DFT results

- GaRu$_{3}$ (P6$_{3}$/mmc): LAK unit cell volume 114.8 Å³, number of formula units Z 2
- wurtzite MgS: PET-OMat-S (machine-learned potential) volume of the conventional unit cell (Z = 2) 92.31 Å³
- Mn$_{2}$Sb (P4/nmm): DFT (PBEsol) (remark: not the ground state) cell volume (Z = 2) 92.75 Å³
- Ba$_{2}$LiOSb (P4/mmm): MACE-MPA-0 (machine-learned potential) cell volume (Z = 1) 138.3 Å³
- BiCs$_{3}$ (P6$_{3}$/mmc): DFT (PBE) unit cell volume (Z = 2) 468.0 Å³, volume per atom 58.50 Å³
- CoCrFeMnN$_{4}$ (I$\bar{4}$): DFT (r2SCAN) cell volume V (Z = 2) 169.9 Å³
- BiS$_{2}$Tl (R$\bar{3}$m): PET-OMAD-S (machine-learned potential) cell volume (hexagonal axes) 312.6 Å³, number of atoms in the cell 12
- AlAs$_{3}$Ga$_{3}$N (Pmm2): GFN1-xTB (tight binding) unit-cell volume (8 atoms) 160.9 Å³
- NpPt$_{2}$Si$_{2}$ (I4/mmm): DFT (r2SCAN) cell volume V 178.9 Å³, number of formula units Z 2, volume per atom 17.89 Å³
- PrSc3S6 (P21/m, #11): DFT (r2SCAN) volume of the conventional unit cell (20 atoms) 420.4 Å³
- Co$_{4}$Cu$_{3}$O$_{7}$ (P3m1): r²SCAN+U cell volume V (14 atoms) 141.5 Å³, volume per atom 10.11 Å³
- MnO$_{6}$SbSr$_{2}$ (I4/m): hybrid DFT (HSE06) unit cell volume 248.2 Å³, number of atoms in the cell 20
- CsBiNb2O7 (P4/mmm, #123): DFT (PBEsol) volume of the unit cell 169.1 Å³, number of atoms in the cell 11
- Hf2PtSe2S2Te2 (Cm): PET-MAD-S 1.6+D3(BJ) (machine-learned potential) cell volume V (Z = 2) 443.1 Å³
- LaP$_{5}$ (P2$_{1}$/m): DFT (r2SCAN) unit cell volume 265.7 Å³, number of atoms in the cell 12
- Al$_{2}$Ga$_{4}$N$_{4}$PSb (Cm): DFT (r2SCAN) unit cell volume (Z = 2) 351.2 Å³
- GeSe (P6$_{3}$mc): hybrid DFT (HSE06) conventional cell volume (Z = 2) 140.6 Å³
- AsPSb$_{4}$Y$_{6}$ (Cmmm): hybrid DFT (HSE06) unit cell volume 663.5 Å³, number of formula units Z 2, volume per atom 27.64 Å³
- NiPTi (Pnma): DFT (r2SCAN) conventional cell volume 147.7 Å³, number of formula units Z 4, volume per atom 12.31 Å³
- GdNbO4 (C2/c): PBE+U conventional cell volume (24 atoms) 316.6 Å³, volume per atom 13.19 Å³
- zinc-blende HfC (F-43m): DFT (PBEsol) unit cell volume (Z = 4) 124.6 Å³, volume per atom 15.57 Å³
- Gd$_{2}$Mo$_{3}$O$_{12}$ (P$\bar{4}$2$_{1}$m): DFT (r2SCAN) volume of the unit cell 590.2 Å³, number of atoms in the cell 34
- As$_{2}$BaSr$_{3}$ (P$\bar{3}$m1): DFT (r2SCAN) cell volume V 571.7 Å³, number of formula units Z 2
- Bi$_{2}$Cl$_{2}$STe (P3m1): DFT-LDA unit-cell volume (6 atoms) 171.4 Å³